* K3Ag3Bi2 (No. 166): r2SCAN+rVV10 principal component of the electric field gradient at the silver site -16.2 ×10²¹ V/m², Ag-site field-gradient asymmetry parameter 0.26, principal component of the electric field gradient at the bismuth site 24.1 ×10²¹ V/m², Bi-site field-gradient asymmetry parameter 0.00, unsigned quadrupole coupling constant (QCC) of Bi 246 MHz, highest-frequency Bi NQR line 41.0 MHz
* CuPd2PtO6 (Cmmm): r2SCAN+U unscreened Drude ħω_p 1.73 eV, lowest principal unscreened plasma frequency 0.69 eV, lowest plasmon frequency 8.44 eV, fraction of incident sunlight absorbed by an opaque specimen 57 %, fraction of daylight transmitted by a 10-nm-thick film 30 %, width of the hyperbolic region 0.18 eV
* ReAu3Cu (No. 15), (100) biaxial strain, ε = -1%: MACE-MPA-0 (machine-learned potential) cell volume per atom 16 Å³ per atom
* C18H12ClN3O3 (No. 2), 8 GPa: r2SCAN+D3(BJ) (remark: without LO-TO splitting) highest Γ-point phonon frequency 3379 cm⁻¹
* Zr3AuZn2 (P4/mmm): HISS calculated electronic band gap 0.0 eV
* C6H10N4O (No. 2): HSE06+BSE binding energy Eb of the lowest-energy direct exciton 3.010 eV, E_opt (first bright exciton) 3.584 eV
* BaLaCrTiO6 (No. 216): r2SCAN+SOC magnetic anisotropy constant K -0.013 MJ/m³, MCA energy -0.010 meV per magnetic atom
* Ag2ZnO4 (No. 88): DFT-r2SCAN NN Ag–O separation 2.00 Å, NN Zn–O separation 2.07 Å
* Sc2NiAu (P4/mmm): DFT-r2SCAN unscreened plasma frequency 6.31 eV, √⟨v_F²⟩ 6.25 ×10⁵ m/s, ρ0λ product 7.97 ×10⁻¹⁶ Ω m², plasma frequency along the direction where it is lowest 6.28 eV, largest intraband plasma frequency 6.32 eV, resistivity–mean free path product along the best axis 7.88 ×10⁻¹⁶ Ω m²
* VPt12Sn3 (No. 123): DFT-r2SCAN closest Pt–Pt contact distance 2.74 Å, NN V–Pt separation 2.74 Å, NN Pt–Sn separation 2.82 Å
* PtSn2V2Se10 (No. 8), nanosheet, 2L: rVV10 (remark: not the ground state; doubtful) calculated electronic band gap 0.0 eV
* Ba3CaLa2Cu6O14 (Cmm2): DFT-r2SCAN maximum spin moment within an atomic sphere 0.39 Bohr magnetons, average spin splitting within 1 eV below the valence band maximum 0.011 eV, avg. spin splitting (CBM to CBM + 1 eV) 0.020 eV, maximum current spin polarization 6 %, energy of the most stable non-altermagnetic spin configuration with respect to the most stable altermagnetic one 1.0 meV per magnetic atom